Calculations on S5Tl2 (P2_12_12_1) with r²SCAN+rVV10 yield an elastic constant (C44) of 6.2 GPa, an elastic constant (C55) of 7.3 GPa and an elastic constant (C66) of 6.3 GPa. Calculations on the (101) surface of MoRu3Si2 (P4/mmm) (11.0 Å thick film) with DFT (r2SCAN) yield a mean distance to the nearest neighbour of 2.463 Å, a distance between the film's outermost nuclei of 9.870 Å and a shortest distance between two atoms of 2.378 Å. Calculations on LaN3W (Cmcm) with HLE16 (remark: doubtful) yield a hole mass (harmonic mean over directions) of 1.703 m_e. With DFT (r2SCAN), we obtain for Cr3O8Rb (C2/m) a largest atomic moment of 2.22 μB, a magnetisation of 0.00 T and a lead of parallel spins over the best other order of -13.1 meV per magnetic atom. Calculations on Li2MnSe4Si (I-42m) ((001) in-plane biaxial strain of +2.25%, no out-of-plane cell relaxation) with DFT-PBEsol yield a hole mass (harmonic mean over directions) of 0.737 m_e, a largest spin moment on one atom of 4.235 μB, an energy relative to the unstrained cell of 6.451 meV/atom and a mean in-plane stress, positive in tension of 2.012 GPa. With r²SCAN + spin-orbit coupling, we obtain for MnPtZn4 (Cmmm) a magnetic anisotropy constant of 2.56 MJ/m³ and a magnetic anisotropy energy of 1.4 meV per magnetic atom. Calculations on Nb3WCr8 (P3m1) with DFT (r2SCAN) yield a states at Fermi level with spin-orbit coupling of 0.95 per eV per atom and a cohesive energy with spin-orbit coupling of 4.35 eV/atom. Calculations on NiSb3(PO4)6 (R3) with r²SCAN+U yield a hole mass (in the ab plane) of 33 m_e and a hole mass (along c) of 16 m_e.